DFT results

BiMgZnInO6 (space group Pna2_1)
functional: r2SCAN
magnetic moment: 0.00 μB/formula unit

La2YbNbO6 (space group P2_1/c)
functional: r2SCAN
net moment per formula unit: 1.0 μB

Ti4Pd (space group I4/mmm)
functional: r2SCAN
magnetic moment: 0.00 μB per formula unit

SrPtNi4 (space group P-6m2)
functional: r2SCAN
remark: another spin order may be lower
magnetic moment per formula unit: 2.62 μB

MgVO3 (space group Cmcm)
functional: DD-PBE0
remark: other calculations of this phase find no net moment
net magnetic moment: 1.0 μB/formula unit

LaNiO3 (space group Pnma)
functional: r2SCAN
magnetic moment: 1.0 μB per formula unit

PuGa2 (space group P6/mmm)
functional: PBEsol
net magnetic moment: 5.54 μB/formula unit

MgBe4Se2S3 (space group C2)
functional: r²SCAN+rVV10
magnetic moment: 0.00 μB/formula unit

CeB2C2 (space group Pbam)
functional: PBE
magnetic moment: 0.00 μB/formula unit

Cr4GaS8 (space group F-43m)
functional: PBE
net moment: 10.98 μB/formula unit

ThCr2Si2-type TlCo2S2
functional: r2SCAN
total magnetic moment: 0.00 μB per formula unit

Li5BiO5 (space group C2/m)
functional: r2SCAN
net magnetic moment per formula unit: 0.00 μB

NaYbCu2F8 (space group I422)
functional: r²SCAN+U
total spin moment: 1.00 μB per formula unit

CeCu2Si2 (space group I4/mmm)
functional: r²SCAN+D3
remark: in its own antiferromagnetic order
net magnetic moment per formula unit: 0.00 μB

Li2S (lithium sulphide) (space group Fm-3m)
functional: HSE06+D3
total magnetic moment: 0.00 μB/formula unit

CoCu2In4 (space group R-3m)
functional: HISS
remark: another spin order may be lower
net moment: 1.47 μB per formula unit